Calculated properties

crystal; space group; case; theory; result
Ba3As2P; P-62m; -; r2SCAN+rVV10; "density 4.72 g/cm³; energy above competing phases 9 meV/atom; cohesive energy 4.01 eV/atom"
MnFeTe4; C2/m; -; r2SCAN+rVV10; states at the Fermi level 0.47 per eV per atom
orthorhombic SiS2(010)/monoclinic InGa3N4(010) [wurtzite (11-20)] junction; -; -; r2SCAN+rVV10 with HSE06 band edges; "valence offset (film less substrate) -1.58 eV; conduction offset (film less substrate) 0.113 eV"
NbN (niobium(III) nitride); I4_1md; -; r2SCAN; "field gradient Vzz (Nb) -3.87 ×10²¹ V/m²; field gradient's asymmetry (Nb) 0.42; quadrupole coupling size (Nb) 30.0 MHz; highest NQR line (Nb) 4.92 MHz; field gradient Vzz (N) -1.09 ×10²¹ V/m²; field gradient's asymmetry (N) 0.44"
AlGa2Ni3; P-6m2; -; r2SCAN; "density 6.85 g/cm³; energy above competing phases 54 meV/atom; cohesive energy 4.31 eV/atom; states at Fermi level 0.36 per eV per atom"
Mg2Pd4Sn3; C2/m; -; r2SCAN; volume 18.4 Å³/atom
Cs3PaF8; C2/c; -; r2SCAN; "electrons per atom (filled shells, Cs 5p) 5.9; band centre from the valence band top (filled shells, Cs 5p) -4.47 eV; electrons per atom (filled shells, Pa 6d) 1.3; band centre from the valence band top (filled shells, Pa 6d) -2.30 eV; electrons per atom (filled shells, Pa 5f) 1.3; band centre from the valence band top (filled shells, Pa 5f) -1.39 eV"
BaSb2O6; P-31m; O vacancy, in the growth that favours it most; r2SCAN with HSE06 band edges; formation energy with Fermi level in mid gap 1.19 eV
Ti2Ni5Cu; I4/mmm; -; r2SCAN; "electrons per atom (filled shells, Ti 3d) 2.9; band centre from the Fermi level (filled shells, Ti 3d) -3.35 eV; electrons per atom (filled shells, Ni 3d) 8.8; band centre from the Fermi level (filled shells, Ni 3d) -2.84 eV; electrons per atom (filled shells, Cu 3d) 9.7; band centre from the Fermi level (filled shells, Cu 3d) -4.24 eV"
aluminogermanate sodalite Al3Li4Ge3O12Cl; -; -; r2SCAN; "electrons per atom (filled shells, O 2p) 5.2; band centre from the valence band top (filled shells, O 2p) -1.95 eV; electrons per atom (filled shells, Cl 3p) 5.7; band centre from the valence band top (filled shells, Cl 3p) -0.04 eV"
SnInPt4La2; P-3m1; -; r2SCAN; "wavelength (dip in reflectance) 520 nm; reflectance (dip in reflectance) 38 %"
zinc metagermanate ilmenite; -; substitutional fluorine on the oxygen site (FO); HSE06; "transition level above valence band (+1/0) 4.40 eV; transition level below conduction band (+1/0) 0.02 eV"